First-principles data

ScNb4B6P2 (space group No. 187), (0001)-oriented surface / r2SCAN / surface formation energy 2.47 J/m²
SrTm2O4 (space group No. 62), (100)-oriented surface, top layer half a plane of Sr, then O / r2SCAN / surface formation energy 1.26 J/m²
MnAsS (space group No. 31), (110)-oriented surface, top layer AsS, then Mn / r2SCAN / surface formation energy 0.47 J/m²
KAl2Br7 (space group No. 14), (001)-oriented surface, top layer Br (out of KBr3), then AlBr, Br, KBr2 (out of KBr3) and Br / r2SCAN+rVV10 / surface formation energy 0.16 J/m²
Rh4Ni (space group No. 87), (100)-oriented surface, 8.8 Å thin film / HSEsol (remark: doubtful: it includes the strain energy of another functional's geometry) / surface formation energy 3.06 J/m²
MgIn2F4 (space group No. 15), (110)-oriented surface, top layer In, then F / r2SCAN / surface formation energy 0.21 J/m²
BaPd2P4 (space group No. 139), (100)-oriented surface, 10.2 Å thin film / r2SCAN-L / surface formation energy 0.51 J/m²
chalcopyrite-type ZnGeP2, (101)-oriented surface, top layer half a plane of P, then Zn, P and Ge / r2SCAN / surface formation energy 1.03 J/m²
Ba3Pb2MgO8 (space group Pm), (011) surface / r2SCAN / surface formation energy 0.57 J/m²
Ni2MnTe3 (space group No. 11), (10-1)-oriented surface / r2SCAN+rVV10 / surface formation energy 0.22 J/m²
SrZn2Sb2 (space group No. 164), (0001)-oriented surface / r2SCAN / surface formation energy 0.32 J/m²
PtAg2 (space group No. 164), (10-11)-oriented surface, 4.6 Å thin film / HSE06 (remark: doubtful: it includes the strain energy of another functional's geometry) / surface formation energy 1.34 J/m²
TaV2C (space group Cmcm), (100) surface, ending in TaV2C over TaV2C / r2SCAN / surface formation energy 3.26 J/m²
zinc blende Ge0.5Si0.5, (100)-oriented surface / r2SCAN (remark: may be polar) / surface formation energy 1.33 J/m²
Tl2BaTe2 (space group No. 166), (0001)-oriented surface / r2SCAN / surface formation energy 0.11 J/m²
Li3ScIn4 (space group R-3m), (12-38) surface / r2SCAN / surface formation energy 0.82 J/m²